TiVAl2 (I4/mmm, tetragonal); DFT (r2SCAN) (remark: metallic, and in good metals electrons carry most of the heat); electronic thermal conductivity κe at 300 K estimated using the Wiedemann-Franz law: 38 W/(m·K); B/G ratio: 1.75; longitudinal speed of sound: 6.99 km s⁻¹; transverse speed of sound: 3.99 km s⁻¹; average sound velocity: 4.43 km s⁻¹; ΘD: 531 K; minimum phonon thermal conductivity: 1.4 W/(m·K)
EuTl2 (P63/mmc, hexagonal); DFT (r2SCAN) (remark: metallic, and in good metals electrons carry most of the heat); PBEsol Wiedemann-Franz electronic thermal conductivity κel at 300 K: 13 W/(m·K); B/G ratio: 1.67; longitudinal speed of sound: 2.55 km s⁻¹; transverse speed of sound: 1.47 km s⁻¹; average sound velocity: 1.63 km s⁻¹; ΘD: 156 K; minimum phonon thermal conductivity: 0.32 W/(m·K)
Ti2Nb3Mo4 (P-3m1, trigonal); DFT (r2SCAN) (remark: metallic, and in good metals electrons carry most of the heat); electronic thermal conductivity κe at 300 K estimated using the Wiedemann-Franz law: 24 W/(m·K); B/G ratio: 4.34; longitudinal speed of sound: 5.44 km s⁻¹; transverse speed of sound: 2.29 km s⁻¹; average sound velocity: 2.58 km s⁻¹; ΘD: 303 K; minimum phonon thermal conductivity: 0.86 W/(m·K)
WMo3 (Immm, orthorhombic); DFT (r2SCAN) (remark: metallic, and in good metals electrons carry most of the heat); electronic thermal conductivity κe at 300 K estimated using the Wiedemann-Franz law: 130 W/(m·K); B/G ratio: 2.10; longitudinal speed of sound: 6.11 km s⁻¹; transverse speed of sound: 3.30 km s⁻¹; average sound velocity: 3.68 km s⁻¹; ΘD: 437 K; minimum phonon thermal conductivity: 1.1 W/(m·K)
ErCo2B2 (I4/mmm, tetragonal); DFT (r2SCAN) (remark: metallic, and in good metals electrons carry most of the heat); electronic thermal conductivity κe at 300 K estimated using the Wiedemann-Franz law: 59 W/(m·K); B/G ratio: 1.30; longitudinal speed of sound: 5.96 km s⁻¹; transverse speed of sound: 3.67 km s⁻¹; average sound velocity: 4.05 km s⁻¹; ΘD: 536 K; minimum phonon thermal conductivity: 1.5 W/(m·K)
BaSrPdSi (R3m); r2SCAN+rVV10 (remark: metallic, and in good metals electrons carry most of the heat); κe at 300 K (Wiedemann–Franz, r2SCAN): 13 W/(m·K); B/G ratio: 2.73; longitudinal speed of sound: 2.69 km s⁻¹; transverse speed of sound: 1.34 km s⁻¹; average sound velocity: 1.50 km s⁻¹; ΘD: 137 K; minimum phonon thermal conductivity: 0.28 W/(m·K)
Hf4AlC2 (Cmcm, orthorhombic); DFT (r2SCAN) (remark: metallic, and in good metals electrons carry most of the heat); electronic thermal conductivity κe at 300 K estimated using the Wiedemann-Franz law: 22 W/(m·K); B/G ratio: 1.47; longitudinal speed of sound: 5.31 km s⁻¹; transverse speed of sound: 3.17 km s⁻¹; average sound velocity: 3.51 km s⁻¹; ΘD: 415 K; minimum phonon thermal conductivity: 1.0 W/(m·K)
Ta3MoGa2C2 (P3m1, trigonal); DFT (r2SCAN) (remark: metallic, and in good metals electrons carry most of the heat); electronic thermal conductivity κe at 300 K estimated using the Wiedemann-Franz law: 27 W/(m·K); B/G ratio: 1.80; longitudinal speed of sound: 5.50 km s⁻¹; transverse speed of sound: 3.11 km s⁻¹; average sound velocity: 3.46 km s⁻¹; ΘD: 427 K; minimum phonon thermal conductivity: 1.1 W/(m·K)
La2AsTe (R-3m, rhombohedral); r2SCAN+rVV10 (remark: metallic, and in good metals electrons carry most of the heat); κe at 300 K (Wiedemann–Franz, r2SCAN): 25 W/(m·K); B/G ratio: 1.80; longitudinal speed of sound: 4.25 km s⁻¹; transverse speed of sound: 2.40 km s⁻¹; average sound velocity: 2.67 km s⁻¹; ΘD: 252 K; minimum phonon thermal conductivity: 0.51 W/(m·K)
ZrNbW (Imma, orthorhombic); DFT (r2SCAN) (remark: metallic, and in good metals electrons carry most of the heat); electronic thermal conductivity κe at 300 K estimated using the Wiedemann-Franz law: 17 W/(m·K); B/G ratio: 3.07; longitudinal speed of sound: 4.95 km s⁻¹; transverse speed of sound: 2.36 km s⁻¹; average sound velocity: 2.65 km s⁻¹; ΘD: 295 K; minimum phonon thermal conductivity: 0.75 W/(m·K)
ZrPtGa (P-62c, hexagonal); DFT (r2SCAN) (remark: metallic, and in good metals electrons carry most of the heat); electronic thermal conductivity κe at 300 K estimated using the Wiedemann-Franz law: 4.1 W/(m·K); B/G ratio: 2.09; longitudinal speed of sound: 4.98 km s⁻¹; transverse speed of sound: 2.69 km s⁻¹; average sound velocity: 3.00 km s⁻¹; ΘD: 344 K; minimum phonon thermal conductivity: 0.85 W/(m·K)
BaRuRhP2 (I-4m2, tetragonal); DFT (r2SCAN) (remark: metallic, and in good metals electrons carry most of the heat); electronic thermal conductivity κe at 300 K estimated using the Wiedemann-Franz law: 28 W/(m·K); B/G ratio: 1.82; longitudinal speed of sound: 5.09 km s⁻¹; transverse speed of sound: 2.87 km s⁻¹; average sound velocity: 3.19 km s⁻¹; ΘD: 350 K; minimum phonon thermal conductivity: 0.82 W/(m·K)
Ni4Ge3Si (P21/m), at 300 K; DFT (r2SCAN) (remark: metallic, and in good metals electrons carry most of the heat; the lattice part leaves out scattering by electrons, so may be too high); PBEsol Wiedemann-Franz electronic thermal conductivity κel at 300 K: 69 W/(m·K); phonon thermal conductivity along the a axis: 7.0 W/(m·K); κph ∥ b: 5.8 W/(m·K); lattice thermal conductivity κl in the c direction: 5.5 W/(m·K)
NbW2Mo5 (I4/mmm, tetragonal); DFT (r2SCAN) (remark: metallic, and in good metals electrons carry most of the heat); electronic thermal conductivity κe at 300 K estimated using the Wiedemann-Franz law: 160 W/(m·K); B/G ratio: 2.17; longitudinal speed of sound: 6.00 km s⁻¹; transverse speed of sound: 3.20 km s⁻¹; average sound velocity: 3.58 km s⁻¹; ΘD: 423 K; minimum phonon thermal conductivity: 1.1 W/(m·K)
Ta2CAs (R3m, rhombohedral); DFT (r2SCAN) (remark: metallic, and in good metals electrons carry most of the heat); electronic thermal conductivity κe at 300 K estimated using the Wiedemann-Franz law: 32 W/(m·K); B/G ratio: 1.77; longitudinal speed of sound: 5.57 km s⁻¹; transverse speed of sound: 3.16 km s⁻¹; average sound velocity: 3.51 km s⁻¹; ΘD: 433 K; minimum phonon thermal conductivity: 1.1 W/(m·K)
Er4Rh7Ge6 (Im-3m, cubic); DFT (r2SCAN) (remark: metallic, and in good metals electrons carry most of the heat); electronic thermal conductivity κe at 300 K estimated using the Wiedemann-Franz law: 15 W/(m·K); B/G ratio: 1.73; longitudinal speed of sound: 5.04 km s⁻¹; transverse speed of sound: 2.88 km s⁻¹; average sound velocity: 3.20 km s⁻¹; ΘD: 372 K; minimum phonon thermal conductivity: 0.92 W/(m·K)
Ir2NbAl (P4/mmm, tetragonal); DFT (r2SCAN) (remark: metallic, and in good metals electrons carry most of the heat); electronic thermal conductivity κe at 300 K estimated using the Wiedemann-Franz law: 84 W/(m·K); B/G ratio: 1.87; longitudinal speed of sound: 5.64 km s⁻¹; transverse speed of sound: 3.15 km s⁻¹; average sound velocity: 3.51 km s⁻¹; ΘD: 427 K; minimum phonon thermal conductivity: 1.1 W/(m·K)
Mo2Ga2C (P63/mmc, hexagonal), T = 300 K; DFT (r2SCAN) (remark: metallic, and in good metals electrons carry most of the heat; the lattice part leaves out scattering by electrons, so may be too high); electronic thermal conductivity κe at 300 K estimated using the Wiedemann-Franz law: 27 W/(m·K); κ_lat: 8.4 W/(m·K); lattice thermal conductivity without isotope scattering: 8.8 W/(m·K); κ_lat (grain size 100 nm): 5.6 W/(m·K); thermal diffusivity of the lattice: 3.4 mm²/s; isochoric heat capacity per unit volume: 2.45 MJ/(m³ K); mode-heat-capacity-weighted average anharmonic linewidth as a percentage of frequency: 1.2
Ti3Se2 (I4/mmm, tetragonal); r2SCAN+rVV10 (remark: metallic, and in good metals electrons carry most of the heat); κe at 300 K (Wiedemann–Franz, r2SCAN): 20 W/(m·K); B/G ratio: 1.40; longitudinal speed of sound: 4.73 km s⁻¹; transverse speed of sound: 2.86 km s⁻¹; average sound velocity: 3.16 km s⁻¹; ΘD: 355 K; minimum phonon thermal conductivity: 0.83 W/(m·K)
HfZrZn2 (P4/mmm, tetragonal); DFT (r2SCAN) (remark: metallic, and in good metals electrons carry most of the heat); electronic thermal conductivity κe at 300 K estimated using the Wiedemann-Franz law: 31 W/(m·K); B/G ratio: 2.24; longitudinal speed of sound: 4.55 km s⁻¹; transverse speed of sound: 2.41 km s⁻¹; average sound velocity: 2.69 km s⁻¹; ΘD: 305 K; minimum phonon thermal conductivity: 0.76 W/(m·K)